Simulation summary

formula & symmetry & system & theory & remark & result \\
\hline
K4BiF & Cmcm & - & r²SCAN+rVV10 shifted to the HSE06 gap & - & refractive index n (λ → ∞) 2.52; ε_∞ 6.35; n at 589 nm 2.97; birefringence in the long-wavelength limit 0.084; refractive-index anisotropy at 589 nm 0.406; lowest photon energy with direct absorption coefficient α_dir ≥ 1 μm⁻¹ 1.02 eV \\
monoclinic MnFe2P3O12 & C2/c & - & r²SCAN+U & - & stiffness matrix element C11 160 GPa; stiffness matrix element C12 91.4 GPa; stiffness matrix element C13 62.0 GPa; stiffness matrix element C22 261 GPa; stiffness matrix element C23 99.6 GPa; stiffness matrix element C33 172 GPa \\
RbO2Cl & Cmcm & -0.5% biaxial strain in the (001) plane & r²SCAN+D4 & - & calculated minimum direct energy gap 3.432 eV \\
orthorhombic tridymite (SiO2) & C222_1 & shear strain of +5.4% between the [001] and [100] directions & r2SCAN & doubtful & harmonic mean of the directional hole effective masses 2.518 m_0 \\
monoclinic YBS3O12 & C2/c & O-site vacancy, on the 8f position with (x, y, z) = (0.15, 0.15, 0.32) & r²SCAN with HSE06 band edges & further charges may be stable & free-to-bound emission linewidth at 300 K (electron capture in charge state +1) 1.04 eV \\
HfTi3Bi3 & R-3 & - & r2SCAN & - & E_f -0.19 eV/atom \\
a-Te0.86Sb0.08As0.06 & - & - & r²SCAN+rVV10 & a learned potential made the glass & specific mass 5.74 g cm⁻³ \\
orthorhombic Ir2WTa & Pmma & - & r2SCAN & - & EFG tensor eigenvalue V_zz for W 5.64 ×10²¹ V/m² \\
cubic TcLuBa2O6 & Fm-3m & - & HSE06 & - & calculated band gap 0.75 eV \\
tetragonal RhGe2 & I4/mcm & - & LDA & - & volume 15.2 Å³ per atom \\
trigonal MnZnAsO6 & P-31c & calculated at 300 K & r²SCAN+U & metallic, and in good metals electrons carry most of the heat; the lattice part leaves out scattering by electrons, so may be too high & phononic part of the thermal conductivity for heat flow along the crystallographic a axis 6.1 W/(m K); phonon thermal conductivity along b 6.1 W/(m K); κ_lat (c axis) 4.1 W/(m K) \\
tialite (TiAl2O5) & - & H in an interstitial position, at the chemical potential limit most favorable to the defect & r²SCAN with HSE06 band edges & - & defect formation enthalpy with the Fermi energy at midgap 0.35 eV \\
a-As0.44Se0.3Sb0.17Si0.09 & - & - & r²SCAN+rVV10 & a learned potential made the glass; its conductivities tend to be high & Cahill-Watson-Pohl minimum thermal conductivity at T = 300 K 0.33 W/(m K); Cahill–Pohl κ_min in the high-temperature limit 0.33 W/(m K); speed of sound (longitudinal) 2.64 km s⁻¹; transverse sound velocity v_t 1.43 km s⁻¹ \\
tetragonal In3Ni12Mo & P4/mmm & - & r2SCAN & - & magnetization M 0.07 Bohr magnetons per atom \\
rhombohedral Ga4CdSb4S & R3m & - & HSE06 & - & volume 28.3 Å³ per atom \\
monoclinic Be2InO6P & C2/c & - & r2SCAN & - & volume 11.2 Å³ per atom \\